DFT results

r2SCAN meta-GGA run on PbSbO2Br (space group Cmcm) finished: shortest Sb–O bond length = 2.11 angstrom, shortest Pb–O bond length = 2.53 angstrom, shortest Pb–Br bond length = 3.24 angstrom
r2SCAN+rVV10 with HSE06 band edges run on SnB2O3F2 (space group P31m), F antisite on the O site (remark: further charges may be stable) finished: ZPL for capture of a valence-band hole (initial charge state 0) = 4.16 eV, Franck-Condon shift d_FC for capture of a hole by a center of charge 0 = 1.17 eV, average phonon energy ⟨ħω⟩ for hole trapping at a defect of charge 0 = 63 meV, lower bound to the Huang-Rhys S factor for hole capture at a centre in charge state 0 = 18.4, crossing-point barrier for nonradiative multiphonon hole capture by the center in charge state 0 = 1.93 eV, vertical emission energy for radiative hole capture by the 0 state = 3.00 eV
r2SCAN+rVV10 run on WC(11-20) grown on ScPt3(111) finished: ideal work of separation (W_sep) = 4.90 J/m², closest atomic contact across the interface = 2.18 angstrom, contact potential V_c = -0.192 eV
PBEsol+DMFT run on hcp Co (space group P6_3/mmc) finished: largest long-lived d-shell local moment in the paramagnetic state = 0.677 μB, largest unscreened (instantaneous) d-shell local moment = 1.597 μB
r2SCAN meta-GGA run on Sc4RuPt2 (space group R-3m) finished: CIE 1976 lightness = 75, a* = 3, CIELAB b* = 6, C* value in CIELAB color space = 7
LDA (VWN) run on Ti3RuAg4 (space group P4/mmm) finished: net magnetic moment μ = 0.07 μB/atom
r2SCAN meta-GGA run on CaGaIO6 (space group P-31c) finished: calcium electric field gradient (V_zz) = -1.43 ×10²¹ V/m², Ca-site field-gradient asymmetry parameter = 0.00, size of the Ca NMR quadrupolar coupling C_Q = 1.41 MHz, highest-frequency Ca NQR line = 0.302 MHz, gallium electric field gradient (V_zz) = 2.25 ×10²¹ V/m², Ga-site field-gradient asymmetry parameter = 0.00
r2SCAN meta-GGA run on SrAu5 (space group P6/mmm), on the lattice of SrPt5 finished: ρ_0λ along c = 8.419 10⁻¹⁶ Ω m²